Calculated properties

ordered Mg$_{0.4}$Zn$_{0.6}$Se$_{0.2}$S$_{0.8}$ in #119, conduction electrons; r2SCAN with spin–orbit coupling; Seebeck coefficient at 600 K and a carrier concentration of 1e+18 cm⁻³ -392 μV K⁻¹; Seebeck coefficient at 600 K and a carrier concentration of 1e+19 cm⁻³ -203 μV K⁻¹; Seebeck coefficient at 600 K and a carrier concentration of 1e+20 cm⁻³ -66 μV K⁻¹
AgZrF$_{5}$ in #71, hole-type charge carriers; r2SCAN with spin–orbit coupling; Seebeck coefficient at 600 K and a carrier concentration of 1e+18 cm⁻³ 809 μV K⁻¹; Seebeck coefficient at 600 K and a carrier concentration of 1e+19 cm⁻³ 611 μV K⁻¹; Seebeck coefficient at 600 K and a carrier concentration of 1e+20 cm⁻³ 412 μV K⁻¹; Seebeck coefficient at 600 K and a carrier concentration of 1e+21 cm⁻³ 212 μV K⁻¹
PbCdOCl2 in P21/c, electrons; r2SCAN with spin–orbit coupling; Seebeck coefficient at 600 K and a carrier concentration of 1e+18 cm⁻³ -691 μV K⁻¹; Seebeck coefficient at 600 K and a carrier concentration of 1e+19 cm⁻³ -493 μV K⁻¹; Seebeck coefficient at 600 K and a carrier concentration of 1e+20 cm⁻³ -299 μV K⁻¹; Seebeck coefficient at 600 K and a carrier concentration of 1e+21 cm⁻³ -120 μV K⁻¹
ScSnSe$_{3}$ in #36, hole-type charge carriers; HSE06 with spin–orbit coupling; Seebeck coefficient at 600 K and a carrier concentration of 1e+18 cm⁻³ 3 μV K⁻¹; Seebeck coefficient at 600 K and a carrier concentration of 1e+19 cm⁻³ 3 μV K⁻¹; Seebeck coefficient at 600 K and a carrier concentration of 1e+20 cm⁻³ 3 μV K⁻¹; Seebeck coefficient at 600 K and a carrier concentration of 1e+21 cm⁻³ -2 μV K⁻¹